Simulation summary

Q: What does r²SCAN+rVV10 give for C16H8O8Th [C2/c]?
A: The elastic constant C11 is 105 GPa, the elastic constant C12 is 34.7 GPa, the elastic constant C13 is 21.1 GPa, the elastic constant C22 is 43.7 GPa, the elastic constant C23 is 5.6 GPa and the elastic constant C33 is 26.5 GPa.

Task: estimate the r²SCAN with spin–orbit coupling result for free carriers (electrons) in BaSeF6 [R-3m].
Answer: thermoelectric power (TEP) at 900 K with doping of 1e+18 per cubic centimetre -821 uV/K, thermoelectric power (TEP) at 900 K with doping of 1e+19 per cubic centimetre -623 uV/K, thermoelectric power (TEP) at 900 K with doping of 1e+20 per cubic centimetre -424 uV/K and thermoelectric power (TEP) at 900 K with doping of 1e+21 per cubic centimetre -227 uV/K

Q: What does DFT-HSE06 give for the (001) LiGaSi2O6 surface [C2/c] (7.4 Å film)?
A: The VBM depth below vacuum is 7.32 eV.

Q: What does DFT-r2SCAN give for RbCoScS3 [P2_1/m]?
A: The me* (DOS) is 5.5 mₑ, the effective density of states at the conduction band edge at room temperature is 3.2e+20 cm^-3, the E(next same-spin CB) − E(lowest CB) is 0.00 eV, the effective mass of a hole (m*h) is 1.1 mₑ, the density-of-states mass md* for holes is 2.2 mₑ and the Nv at room temperature is 8e+19 cm^-3.

Q: What does PET-MAD-S 1.6+D3(BJ) (machine-learned potential) give for SbS2 [C2/m]?
A: The lowest zone-centre optic mode frequency (negative when imaginary) is 51.98 cm-1.

Q: What does r²SCAN's bands fitted to HSE06's (with spin-orbit coupling) give for Se2S [P2_1/c] (temperature: 900, bands: hse06, carriers: electrons, doping: 19)?
A: The Eg used (HSE06+SOC) is 2.24 eV.

Q: What does DFT-r2SCAN give for C14H10O5 [C2/c]?
A: The electronic band gap at the r2SCAN level without SOC is 3.14 eV.

Task: estimate the r²SCAN0 result for RbBiGeS4 [P2_1/c] (on the r2SCAN+rVV10 structure).
Answer: calculated Eg (direct) 3.58 eV

Task: estimate the DFT-r2SCAN result for LuFe4B [P6/mmm].
Answer: number of electrons in occupied 5d states per Lu atom 2.3, occupied Lu 5d band center relative to the Fermi level -2.67 eV, number of electrons in occupied 4f states per Lu atom 14, occupied Lu 4f band center relative to the Fermi level -4.43 eV, number of electrons in occupied 3d states per Fe atom 6.7 and occupied Fe 3d band center relative to the Fermi level -2.57 eV

Task: estimate the r²SCAN with HSE06 band edges result for dysprosium substituting for hafnium (DyHf) in Hf7TiO16 [P1] (site 1a at 0.97 0.99 0.49).
Answer: emission FWHM at room temperature for electron capture in charge state 0 0.69 eV

Q: What does r²SCAN+U give for Bi2NiZrO6 [P2_1/c]?
A: The NN Ni–O separation is 2.10 Å, the NN Zr–O separation is 2.10 Å and the NN Bi–O separation is 2.23 Å.

Q: What does r²SCAN+U give for Ba2FeO3F [P4/nmm]?
A: The electron eff. mass (ab plane) is 25 mₑ.

Task: estimate the DFT-r2SCAN result for the (11-20) surface of Mg3BN3 [P63/mmc] (ending in Mg3BN3 over Mg3BN3).
Answer: surface formation energy 1.20 J m⁻²

Task: estimate the r²SCAN+rVV10 with HSE06 band edges result for the Mo2N (001) [I4_1/amd]/PrOBr (001) [P4/nmm] interface (remark: this method failed a lab check: a barrier's change between two metals on one substrate; 4f levels left out).
Answer: barrier height ΦBn 1.09 eV and barrier height ΦBp 4.29 eV

Q: What does r²SCAN+rVV10 give for C14H11ClF3N [P-1]?
A: The electric field gradient Vzz at N is 1.96 ×10²¹ V/m², the asymmetry parameter of the electric field gradient at N is 0.35, the modulus of the nitrogen nuclear quadrupole coupling e²Qq/h is 0.971 MHz, the max. NQR freq. (N) is 0.813 MHz, the electric field gradient Vzz at Cl is -0.79 ×10²¹ V/m² and the asymmetry parameter of the electric field gradient at Cl is 0.44.

Q: What does DFT-r2SCAN give for V2Ni9Zn [P4/mmm]?
A: The ε2^inter(0.5 eV) is 43, the ε2^inter(0.75 eV) is 71, the ε2^inter(1 eV) is 69, the ε2^inter(1.25 eV) is 61, the ε2^inter(1.5 eV) is 63 and the ε2^inter(2 eV) is 42.